Computed values

the Pd-Ga-Al compound Pd5Ga2Al (Pbam) was studied in DFT-r2SCAN, where its n(Pd 4d) per atom summed over filled states equals 9.3, its occupied Pd 4d band center relative to the Fermi level equals -3.55 eV, its n(Ga 4s) per atom summed over filled states equals 1.1, its occupied Ga 4s band center relative to the Fermi level equals -7.27 eV, its n(Ga 4p) per atom summed over filled states equals 2.1 and its occupied Ga 4p band center relative to the Fermi level equals -4.23 eV.